## TaNbO5 in Pmc2_1
r2SCAN results
unit cell volume (Z = 2): 173.1 Å³

## CdUO4 in R-3m
HSE06 results
unit cell volume (hexagonal axes): 224.5 Å³
number of atoms in the cell: 18
volume per atom: 12.47 Å³

## SiGe9 in Cm
r2SCAN+rVV10 results
cell volume V: 446.0 Å³
number of formula units Z: 2
volume per atom: 22.30 Å³

## SiC in P-6m2
GFN1-xTB (tight binding) results
volume of the unit cell: 46.66 Å³
number of atoms in the cell: 4
volume per atom: 11.66 Å³

## double perovskite Ba2CaTeO6
PET-OMat-S (machine-learned potential) results
volume of the unit cell (Z = 4): 615.7 Å³

## MgAgInSn in P3m1
optB86b-vdW results
conventional cell volume (4 atoms): 98.41 Å³

## Rb6K2Na3InAl4F24 in R-3m
r2SCAN results
cell volume V (hexagonal axes, 120 atoms): 1781 Å³

## Ca2Pt2Ag in Immm
r2SCAN results
cell volume: 215.7 Å³
number of formula units Z: 2
volume per atom: 21.57 Å³

## ZrNbO4 in P-4m2
PBE results
volume of the unit cell (Z = 1): 66.65 Å³

## Hf2ZrTiO8 in Cmm2
HSE06 results
unit-cell volume: 288.8 Å³
number of atoms in the cell: 24

## HfZrS4 in Pmmn
PBEsol results
conventional cell volume: 238.1 Å³
number of formula units Z: 2

## Mn3Ga in Pm-3m
r2SCAN results
cell volume (Z = 1): 57.00 Å³
volume per atom: 14.25 Å³

## TaRu2Al in P4/mmm
r2SCAN results
conventional cell volume (4 atoms): 58.20 Å³

## α-As
OFR2 results
unit-cell volume (hexagonal axes, 6 atoms): 127.1 Å³

## HfZr2TiN4 in I-4m2
PBEsol results
conventional cell volume: 178.5 Å³
number of formula units Z: 2
volume per atom: 11.15 Å³

## Pb2Nb2O7 in Cmc21
PBEsol results
volume of the unit cell (44 atoms): 619.2 Å³